Simulation summary

Au3Bi2Sn2 (C2/m) was studied in r²SCAN+rVV10, where its n(Bi 6s) per atom summed over filled states equals 1.9, its bismuth 6s band centre (filled states only, Fermi level at zero) equals -11.04 eV, its n(Bi 6p) per atom summed over filled states equals 3.2 and its bismuth 6p band centre (filled states only, Fermi level at zero) equals -3.15 eV.

Within r2SCAN, Eu5(BO3)3F (Pnma) is found to have a n(Eu 5d) per atom summed over filled states of 0.8, an occupied Eu 5d band centre relative to the VBM of -6.81 eV, a n(Eu 4f) per atom summed over filled states of 6.9, an occupied Eu 4f band centre relative to the VBM of -0.25 eV, a n(B 2p) per atom summed over filled states of 1.0 and an occupied B 2p band centre relative to the VBM of -8.31 eV.

Cu5RhZn6 (Cmmm) was studied in r2SCAN, where its n(Rh 4d) per atom summed over filled states equals 8.8, its rhodium 4d band centre (filled states only, Fermi level at zero) equals -2.44 eV, its n(Cu 3d) per atom summed over filled states equals 9.8, its copper 3d band centre (filled states only, Fermi level at zero) equals -3.37 eV, its n(Zn 3d) per atom summed over filled states equals 10 and its zinc 3d band centre (filled states only, Fermi level at zero) equals -7.70 eV.

C3Ga3Nb2Zr4 (C2/c) was studied in r2SCAN, where its n(Ga 4p) per atom summed over filled states equals 2.2, its gallium 4p band centre (filled states only, Fermi level at zero) equals -2.35 eV, its n(C 2p) per atom summed over filled states equals 3.2 and its carbon 2p band centre (filled states only, Fermi level at zero) equals -3.68 eV.

Within r2SCAN, Ir2PtSn3Y3 (P-62m) is found to have a n(Sn 5s) per atom summed over filled states of 1.3, a tin 5s band centre (filled states only, Fermi level at zero) of -7.99 eV, a n(Sn 5p) per atom summed over filled states of 2.8 and a tin 5p band centre (filled states only, Fermi level at zero) of -3.17 eV.

C2Ti3Zn (P63/mmc) was studied in r2SCAN, where its n(Ti 3d) per atom summed over filled states equals 2.8, its titanium 3d band centre (filled states only, Fermi level at zero) equals -2.45 eV, its n(Zn 3d) per atom summed over filled states equals 10, its zinc 3d band centre (filled states only, Fermi level at zero) equals -6.79 eV, its n(C 2p) per atom summed over filled states equals 3.4 and its carbon 2p band centre (filled states only, Fermi level at zero) equals -3.27 eV.

Y5CoTe2 (Pnma) was studied in r²SCAN+rVV10, where its n(Te 5p) per atom summed over filled states equals 4.4 and its tellurium 5p band centre (filled states only, Fermi level at zero) equals -4.59 eV.

Within r2SCAN, CePd6Cd (P4/mmm) is found to have a n(Ce 5d) per atom summed over filled states of 2.5, a cerium 5d band centre (filled states only, Fermi level at zero) of -3.17 eV, a n(Ce 4f) per atom summed over filled states of 1.0, a cerium 4f band centre (filled states only, Fermi level at zero) of -1.83 eV, a n(Pd 4d) per atom summed over filled states of 9.3 and a palladium 4d band centre (filled states only, Fermi level at zero) of -2.68 eV.

Within r²SCAN+U, F5LaMn (C2/c) is found to have a n(F 2p) per atom summed over filled states of 5.6 and an occupied F 2p band centre relative to the VBM of -4.23 eV.

AlCu2Se2Te (Cmc21) was studied in r2SCAN, where its n(Cu 3d) per atom summed over filled states equals 9.7, its copper 3d band centre (filled states only, Fermi level at zero) equals -2.10 eV, its n(Al 3p) per atom summed over filled states equals 1.8, its n(Te 5s) per atom summed over filled states equals 1.7, its tellurium 5s band centre (filled states only, Fermi level at zero) equals -11.45 eV and its n(Te 5p) per atom summed over filled states equals 4.5.

Ba2Sb3 (P21/c) was studied in r²SCAN+rVV10, where its n(Ba 5p) per atom summed over filled states equals 6.0, its occupied Ba 5p band centre relative to the VBM equals -13.56 eV, its n(Sb 5s) per atom summed over filled states equals 1.8, its occupied Sb 5s band centre relative to the VBM equals -8.69 eV, its n(Sb 5p) per atom summed over filled states equals 4.0 and its occupied Sb 5p band centre relative to the VBM equals -1.92 eV.

Within r2SCAN, Li2Sn(OH)6 (lithium hexahydroxostannate) (P21/c) is found to have a n(Sn 5s) per atom summed over filled states of 0.7, an occupied Sn 5s band centre relative to the VBM of -6.43 eV, a n(Sn 5p) per atom summed over filled states of 1.0, an occupied Sn 5p band centre relative to the VBM of -3.83 eV, a n(O 2p) per atom summed over filled states of 5.1 and an occupied O 2p band centre relative to the VBM of -2.10 eV.

HfPd3 (Pm-3m) was studied in r2SCAN, where its n(Hf 5d) per atom summed over filled states equals 2.7, its hafnium 5d band centre (filled states only, Fermi level at zero) equals -4.34 eV, its n(Pd 4d) per atom summed over filled states equals 9.2 and its palladium 4d band centre (filled states only, Fermi level at zero) equals -4.35 eV.

CuPdPt2O6 (Cmmm) was studied in r²SCAN+U, where its n(Cu 3d) per atom summed over filled states equals 9.2, its occupied Cu 3d band centre relative to the VBM equals -4.51 eV, its n(Pd 4d) per atom summed over filled states equals 8.5, its occupied Pd 4d band centre relative to the VBM equals -2.78 eV, its n(Pt 5d) per atom summed over filled states equals 7.6 and its occupied Pt 5d band centre relative to the VBM equals -4.55 eV.

Within r2SCAN, Cu6Si2Y (P4/mmm) is found to have a n(Y 4d) per atom summed over filled states of 2.3, an yttrium 4d band centre (filled states only, Fermi level at zero) of -2.86 eV, a n(Cu 3d) per atom summed over filled states of 9.8, a copper 3d band centre (filled states only, Fermi level at zero) of -3.34 eV, a n(Si 3p) per atom summed over filled states of 3.3 and a silicon 3p band centre (filled states only, Fermi level at zero) of -3.90 eV.

Nb6WGa (Pm-3) was studied in r2SCAN, where its n(Nb 4d) per atom summed over filled states equals 4.2, its niobium 4d band centre (filled states only, Fermi level at zero) equals -1.90 eV, its n(W 5d) per atom summed over filled states equals 4.9, its tungsten 5d band centre (filled states only, Fermi level at zero) equals -2.01 eV, its n(Ga 4s) per atom summed over filled states equals 1.0 and its gallium 4s band centre (filled states only, Fermi level at zero) equals -7.01 eV.

tavorite lithium iron phosphate hydroxide was studied in r²SCAN+U, where its n(Fe 3d) per atom summed over filled states equals 5.6, its occupied Fe 3d band centre relative to the VBM equals -5.63 eV, its n(H 1s) per atom summed over filled states equals 0.3, its occupied H 1s band centre relative to the VBM equals -5.67 eV, its n(P 3p) per atom summed over filled states equals 1.0 and its occupied P 3p band centre relative to the VBM equals -5.08 eV.

Within r²SCAN+rVV10, Rb2Te (P63/mmc) is found to have a n(Rb 4p) per atom summed over filled states of 6.0, an occupied Rb 4p band centre relative to the VBM of -11.57 eV, a n(Te 5s) per atom summed over filled states of 1.8, an occupied Te 5s band centre relative to the VBM of -9.13 eV, a n(Te 5p) per atom summed over filled states of 5.3 and an occupied Te 5p band centre relative to the VBM of -0.79 eV.

Within r2SCAN, NbSc6Te2 (P-62m) is found to have a n(Sc 3d) per atom summed over filled states of 1.9, a scandium 3d band centre (filled states only, Fermi level at zero) of -1.48 eV, a n(Nb 4d) per atom summed over filled states of 4.7, a niobium 4d band centre (filled states only, Fermi level at zero) of -1.40 eV, a n(Te 5s) per atom summed over filled states of 1.7 and a tellurium 5s band centre (filled states only, Fermi level at zero) of -12.93 eV.

Rh3Si2Zr (C2/m) was studied in r2SCAN, where its n(Zr 4d) per atom summed over filled states equals 2.9, its zirconium 4d band centre (filled states only, Fermi level at zero) equals -2.50 eV, its n(Rh 4d) per atom summed over filled states equals 8.4, its rhodium 4d band centre (filled states only, Fermi level at zero) equals -3.13 eV, its n(Si 3p) per atom summed over filled states equals 2.8 and its silicon 3p band centre (filled states only, Fermi level at zero) equals -4.08 eV.

Within r²SCAN+rVV10, C12H14CoN4O5Se2 (P-1) is found to have a n(Co 3d) per atom summed over filled states of 7.2, an occupied Co 3d band centre relative to the VBM of -2.06 eV, a n(C 2p) per atom summed over filled states of 2.5, an occupied C 2p band centre relative to the VBM of -5.73 eV, a n(O 2p) per atom summed over filled states of 4.8 and an occupied O 2p band centre relative to the VBM of -5.08 eV.

Within r²SCAN+rVV10, CuGaSeTe (I212121) is found to have a n(Cu 3d) per atom summed over filled states of 9.8, an occupied Cu 3d band centre relative to the VBM of -2.17 eV, a n(Ga 4s) per atom summed over filled states of 1.1, an occupied Ga 4s band centre relative to the VBM of -7.62 eV, a n(Ga 4p) per atom summed over filled states of 1.8 and a n(Te 5s) per atom summed over filled states of 1.7.

Within r2SCAN, Ca2BeN2 (I4/mmm) is found to have a n(N 2p) per atom summed over filled states of 4.6 and an occupied N 2p band centre relative to the VBM of -1.85 eV.

AsAuBa (P63/mmc) was studied in r²SCAN+rVV10, where its n(Ba 5p) per atom summed over filled states equals 6.0, its barium 5p band centre (filled states only, Fermi level at zero) equals -13.96 eV, its n(Au 5d) per atom summed over filled states equals 9.7, its gold 5d band centre (filled states only, Fermi level at zero) equals -5.06 eV, its n(As 4s) per atom summed over filled states equals 1.8 and its arsenic 4s band centre (filled states only, Fermi level at zero) equals -11.11 eV.

Within r²SCAN+U, K3CrBrF6 (Pbam) is found to have a n(K 3p) per atom summed over filled states of 6.0, an occupied K 3p band centre relative to the VBM of -11.07 eV, a n(Cr 3d) per atom summed over filled states of 3.7, an occupied Cr 3d band centre relative to the VBM of -3.40 eV, a n(Br 4p) per atom summed over filled states of 5.8 and an occupied Br 4p band centre relative to the VBM of -0.27 eV.

Within r2SCAN, Li2RhCl6 (P21/c) is found to have a n(Rh 4d) per atom summed over filled states of 7.4, an occupied Rh 4d band centre relative to the VBM of -2.81 eV, a n(Cl 3p) per atom summed over filled states of 5.4 and an occupied Cl 3p band centre relative to the VBM of -2.07 eV.

MnSb3Zr5 (P-62m) was studied in r2SCAN, where its n(Sb 5p) per atom summed over filled states equals 3.6 and its antimony 5p band centre (filled states only, Fermi level at zero) equals -3.74 eV.

BaBr6K2Mn (P21/c) was studied in r²SCAN+U+rVV10, where its n(Br 4p) per atom summed over filled states equals 5.7 and its occupied Br 4p band centre relative to the VBM equals -1.38 eV.

Within r2SCAN, Ge4La2NiZn3 (P-4m2) is found to have a n(Zn 3d) per atom summed over filled states of 9.9, a zinc 3d band centre (filled states only, Fermi level at zero) of -8.02 eV, a n(Ge 4s) per atom summed over filled states of 1.5, a germanium 4s band centre (filled states only, Fermi level at zero) of -8.84 eV, a n(Ge 4p) per atom summed over filled states of 3.3 and a germanium 4p band centre (filled states only, Fermi level at zero) of -3.26 eV.

Within r2SCAN, La6RhZn (I4/mmm) is found to have a n(La 5d) per atom summed over filled states of 2.3, a lanthanum 5d band centre (filled states only, Fermi level at zero) of -1.21 eV, a n(La 4f) per atom summed over filled states of 0.1, a lanthanum 4f band centre (filled states only, Fermi level at zero) of -0.95 eV, a n(Rh 4d) per atom summed over filled states of 8.3 and a rhodium 4d band centre (filled states only, Fermi level at zero) of -2.21 eV.

H5Mg2Ni2 (P4/mmm) was studied in r2SCAN, where its n(Ni 3d) per atom summed over filled states equals 9.1, its nickel 3d band centre (filled states only, Fermi level at zero) equals -2.61 eV, its n(H 1s) per atom summed over filled states equals 1.4 and its hydrogen 1s band centre (filled states only, Fermi level at zero) equals -7.27 eV.

Ta3CoAl2C (Fd-3m) was studied in r2SCAN, where its n(Ta 5d) per atom summed over filled states equals 4.0, its tantalum 5d band centre (filled states only, Fermi level at zero) equals -3.07 eV, its n(Co 3d) per atom summed over filled states equals 8.0, its cobalt 3d band centre (filled states only, Fermi level at zero) equals -1.87 eV, its n(Al 3p) per atom summed over filled states equals 2.5 and its aluminum 3p band centre (filled states only, Fermi level at zero) equals -3.60 eV.